r²SCAN gives Sr₃Ca₂Pt₂ (C2/m, No. 12) an energy above hull (E_hull) of 32 meV atom⁻¹, a cohesive energy of 3.64 eV atom⁻¹, a density of states at the Fermi energy of 0.32 per eV per atom, a band-structure Sommerfeld coefficient γ_band of 5.32 mJ/(mol K²), a crystal density of 5.22 g/cm³ and a formation energy per atom including spin-orbit coupling of -0.614 eV atom⁻¹.

r²SCAN predicts that Ca₂Pt₂Ge₃ (Cmcm, No. 63) has an energy above hull (E_hull) of 72 meV atom⁻¹, a cohesive energy of 4.68 eV atom⁻¹, a density of states at the Fermi energy of 0.27 per eV per atom, a band-structure Sommerfeld coefficient γ_band of 4.48 mJ/(mol K²), a crystal density of 8.38 g/cm³ and a formation energy per atom including spin-orbit coupling of -0.781 eV atom⁻¹.

PBEsol+DMFT gives VCr2CoRh4 (I4/mmm) a Sommerfeld coefficient of 64.592 mJ/(mol K²).

In the lab, TiAl3 (I4/mmm) shows a heat capacity of 98.38 J/(mol K) (298 K). a learned potential, quasi-harmonic to first order, at constant pressure, on a structure that the potential relaxed and DFT didn't predicts that D022 titanium trialuminide (TiAl3) has a heat capacity at constant pressure at 300 K by a learned potential of 89.2 J/(mol K).

r2SCAN+rVV10 predicts that Sn₃Sb (Imm2, No. 44) has an energy above hull (E_hull) of 88 meV atom⁻¹, a cohesive energy of 3.22 eV atom⁻¹, a density of states at the Fermi energy of 0.42 per eV per atom, a band-structure Sommerfeld coefficient γ_band of 3.92 mJ/(mol K²), a crystal density of 7.16 g/cm³ and a formation energy per atom including spin-orbit coupling of 0.084 eV atom⁻¹.

r²SCAN predicts that Na₄MgSi₂Se₆ (C2, No. 5) has a heat capacity at constant volume (50 K) of 109 J/(mol K), a heat capacity at constant volume (100 K) of 209 J/(mol K), a heat capacity at constant volume (200 K) of 278 J/(mol K), a heat capacity at constant volume (298 K) of 300 J/(mol K), a heat capacity at constant volume (600 K) of 317 J/(mol K) and a heat capacity at constant volume (1000 K) of 322 J/(mol K).

PBEsol+DMFT gives La2Pd2PBiO2 (P4mm) a Sommerfeld coefficient of 7.992 mJ/(mol K²).

r²SCAN predicts that RbSrGe₂ (Cmcm, No. 63) has an energy above hull (E_hull) of 41 meV atom⁻¹, a cohesive energy of 3.03 eV atom⁻¹, a density of states at the Fermi energy of 0.23 per eV per atom, a band-structure Sommerfeld coefficient γ_band of 2.16 mJ/(mol K²) and a crystal density of 3.96 g/cm³.

r²SCAN predicts that LaRu4P4 (P4/mmm) has an energy above hull (E_hull) of 55 meV atom⁻¹, a cohesive energy of 5.61 eV atom⁻¹, a density of states at the Fermi energy of 0.44 per eV per atom, a band-structure Sommerfeld coefficient γ_band of 9.27 mJ/(mol K²) and a crystal density of 6.87 g/cm³.

r²SCAN gives Ni₃Sn₄ in which indium replaces 5 of 12 tin atoms a relative volume of formation of -11.1 %, a heat of formation of -0.222 eV/atom and an energy above competing phases of 0.019 eV/atom.

r2SCAN, harmonic, at constant volume predicts that GaZr₂NbO₈ (I4̄2m, No. 121) has a harmonic heat capacity C_V at 298 K (r2SCAN) of 222 J/(mol K).

r²SCAN predicts that Cu₃Ag₂Al₂ (C2/m, No. 12) has an energy above hull (E_hull) of 69 meV atom⁻¹, a cohesive energy of 3.62 eV atom⁻¹, a density of states at the Fermi energy of 0.25 per eV per atom, a band-structure Sommerfeld coefficient γ_band of 4.13 mJ/(mol K²) and a crystal density of 7.83 g/cm³.

r²SCAN gives Ag₄F₃ (Amm2, No. 38) an energy above hull (E_hull) of 72 meV atom⁻¹, a cohesive energy of 2.98 eV atom⁻¹, a density of states at the Fermi energy of 0.24 per eV per atom, a band-structure Sommerfeld coefficient γ_band of 3.99 mJ/(mol K²) and a crystal density of 7.98 g/cm³.

PBEsol predicts that SnPtSe₄ (Imma, No. 74) has a minimum optical phonon frequency ω_min at the Γ point (imaginary modes negative) of 54.91 cm-1, a direction-averaged CLTE at 300 K of 5.904 10⁻⁶/K, a Grüneisen γ(300 K) of 0.404, a Cp (300 K) of 142.86 J/(mol K) and a S(298.15 K) of 218.76 J/(mol K).

r²SCAN gives BaPt(PO₄)₂ (C2/m, No. 12) a heat capacity at constant volume (50 K) of 38 J/(mol K), a heat capacity at constant volume (100 K) of 86 J/(mol K), a heat capacity at constant volume (200 K) of 154 J/(mol K), a heat capacity at constant volume (298 K) of 198 J/(mol K), a heat capacity at constant volume (600 K) of 259 J/(mol K) and a heat capacity at constant volume (1000 K) of 283 J/(mol K).

r2SCAN, harmonic gives Li₂AgGa₂ (R3̄m, No. 166) an upper bound over lower bound of the lowest forbidden phonon frequency range (DFT-r2SCAN, 1 if there is none) of 1.61, a zero-point energy E_ZP from r2SCAN phonons of 36.4 meV atom⁻¹ and a lattice vibrational entropy (r2SCAN, T = 298 K) of 164.0 J/(mol K).

r²SCAN predicts that HfCo₄Al₈ (I4/mmm, No. 139) has an energy above hull (E_hull) of 42 meV atom⁻¹, a cohesive energy of 4.60 eV atom⁻¹, a density of states at the Fermi energy of 0.49 per eV per atom, a band-structure Sommerfeld coefficient γ_band of 15.1 mJ/(mol K²), a crystal density of 5.99 g/cm³ and a formation energy per atom including spin-orbit coupling of -0.443 eV atom⁻¹.

r²SCAN gives La₂Pd₂Pt₄Si (I4/mmm, No. 139) an energy above hull (E_hull) of 51 meV atom⁻¹, a cohesive energy of 5.83 eV atom⁻¹, a density of states at the Fermi energy of 0.41 per eV per atom, a band-structure Sommerfeld coefficient γ_band of 8.82 mJ/(mol K²), a crystal density of 12.66 g/cm³ and a formation energy per atom including spin-orbit coupling of -0.966 eV atom⁻¹.

PBEsol+DMFT predicts that V2Zr2S5Se3 (Pm) has a Sommerfeld coefficient of 41.72 mJ/(mol K²).

r²SCAN predicts that CaY₅Zn₆ (Cmmm, No. 65) has an energy above hull (E_hull) of 6 meV atom⁻¹, a cohesive energy of 2.99 eV atom⁻¹, a density of states at the Fermi energy of 0.71 per eV per atom, a band-structure Sommerfeld coefficient γ_band of 20.2 mJ/(mol K²) and a crystal density of 5.31 g/cm³.

r²SCAN predicts that LiLuW2O8 (P2/c) has a lattice vibrational entropy at 50 K of 22 J/(mol K), a lattice vibrational entropy at 100 K of 66 J/(mol K), a lattice vibrational entropy at 200 K of 158 J/(mol K), a lattice vibrational entropy at 298 K of 239 J/(mol K), a lattice vibrational entropy at 600 K of 414 J/(mol K) and a lattice vibrational entropy at 1000 K of 558 J/(mol K).

r²SCAN gives HfNi₃Zn₉ (C2/m, No. 12) an energy above hull (E_hull) of 20 meV atom⁻¹, a cohesive energy of 2.81 eV atom⁻¹, a density of states at the Fermi energy of 0.35 per eV per atom, a band-structure Sommerfeld coefficient γ_band of 10.9 mJ/(mol K²), a crystal density of 8.94 g/cm³ and a formation energy per atom including spin-orbit coupling of -0.226 eV atom⁻¹.

r²SCAN predicts that SrSnIrO₆ (P3̄1c, No. 163) has a lattice vibrational entropy at 50 K of 18.0 J/(mol K), a lattice vibrational entropy at 100 K of 54.9 J/(mol K), a lattice vibrational entropy at 200 K of 126.9 J/(mol K), a lattice vibrational entropy at 298 K of 188.1 J/(mol K), a lattice vibrational entropy at 600 K of 323.1 J/(mol K) and a lattice vibrational entropy at 1000 K of 432.0 J/(mol K).

PBEsol+DMFT predicts that WMoSi3C5 (R3m) has a Sommerfeld coefficient of 7.19 mJ/(mol K²).

PBEsol+DMFT predicts that BeNi2Si (P4/mmm) has a Sommerfeld coefficient of 3.944 mJ/(mol K²).

r²SCAN predicts that GdMoO4Cl (C2/m) has a heat capacity at constant volume (50 K) of 36.4 J/(mol K), a heat capacity at constant volume (100 K) of 79.1 J/(mol K), a heat capacity at constant volume (200 K) of 119.7 J/(mol K), a heat capacity at constant volume (298 K) of 137.9 J/(mol K), a heat capacity at constant volume (600 K) of 161.7 J/(mol K) and a heat capacity at constant volume (1000 K) of 169.4 J/(mol K).

r²SCAN predicts that CoIr4 (R-3m) has an energy above hull (E_hull) of 26 meV atom⁻¹, a cohesive energy of 6.62 eV atom⁻¹, a density of states at the Fermi energy of 0.90 per eV per atom, a band-structure Sommerfeld coefficient γ_band of 10.65 mJ/(mol K²), a crystal density of 20.13 g/cm³ and a formation energy per atom including spin-orbit coupling of 0.022 eV atom⁻¹.

r²SCAN predicts that Mg₃MoO₆ (R3̄, No. 148) has a lattice vibrational entropy at 50 K of 6 J/(mol K), a lattice vibrational entropy at 100 K of 31 J/(mol K), a lattice vibrational entropy at 200 K of 102 J/(mol K), a lattice vibrational entropy at 298 K of 169 J/(mol K), a lattice vibrational entropy at 600 K of 316 J/(mol K) and a lattice vibrational entropy at 1000 K of 437 J/(mol K).

r²SCAN gives PdPtAuZn (F4̄3m, No. 216) an energy above hull (E_hull) of 88 meV atom⁻¹, a cohesive energy of 3.96 eV atom⁻¹, a density of states at the Fermi energy of 0.28 per eV per atom, a band-structure Sommerfeld coefficient γ_band of 2.64 mJ/(mol K²), a crystal density of 15.24 g/cm³ and a formation energy per atom including spin-orbit coupling of -0.285 eV atom⁻¹.

PBEsol+DMFT gives a (0001)-oriented surface of Nb₂Co₃Zn₂ (R3̄m, No. 166) (12.6 Å thick) a Sommerfeld coefficient of 13.307 mJ/(mol K²).

r²SCAN predicts that PbCr5Se8 (C2/m) has an energy above hull (E_hull) of 9 meV atom⁻¹, a cohesive energy of 3.69 eV atom⁻¹, a density of states at the Fermi energy of 0.19 per eV per atom, a band-structure Sommerfeld coefficient γ_band of 6.3 mJ/(mol K²), a crystal density of 5.96 g/cm³ and a formation energy per atom including spin-orbit coupling of -0.790 eV atom⁻¹.

r²SCAN predicts that CaMg₂Ge₂ (P4/nmm, No. 129) has an energy above hull (E_hull) of 98 meV atom⁻¹, a cohesive energy of 3.07 eV atom⁻¹, a density of states at the Fermi energy of 0.25 per eV per atom, a band-structure Sommerfeld coefficient γ_band of 2.90 mJ/(mol K²) and a crystal density of 3.48 g/cm³.